LuGaO3 in P63cm
functional: a photodiode's simulation (drift-diffusion, with HSE06's gap and AMSET on r²SCAN's bands)
photodetector bandwidth: 8.64 GHz
bandwidth × quantum efficiency: 8.64 GHz
saturation photocurrent per unit area: 651.7 A/cm²
quantum efficiency under 193 nm illumination: 100 %

orthorhombic BaCaMgSbP in Cmc2_1, at 600 K
functional: r²SCAN+rVV10
percentage ratio of third-order to harmonic forces under classical thermal sampling: 26
Γ_4ph as a percentage of Γ_total for heat-carrying phonons: 8
Wigner coherence term as a percentage of total κ_L: 9

Hf3ZrBN3 in Pm-3m
functional: r²SCAN
enthalpy of formation: -1.68 eV atom⁻¹

rhombohedral Ti2GaN in R3m
functional: r²SCAN
volume per atom: 12.9 A^3/atom

hexagonal LiMg2RuH7 in P6_3/mmc, Li on the Mg site
functional: HSE06
charge-state transition level (1+/3+) referenced to the VBM: 1.74 eV
charge-state transition level (1+/3+) under the CBM: 2.80 eV
charge-state transition level (1-/1+) referenced to the VBM: 2.43 eV
charge-state transition level (1-/1+) under the CBM: 2.12 eV

orthorhombic Rb2PdCl3Br in Amm2
functional: PBEsol
average ε_∞: 2.829
polarization-averaged long-wavelength refractive index: 1.682

KTaSe2 in P63/mmc
functional: HSE06
net spin moment: 0.00 Bohr magnetons per atom

triclinic NaTl2CuF8 in P-1
functional: HSE06
magnitude of the largest Cu magnetic moment within atomic spheres: 0.79 μB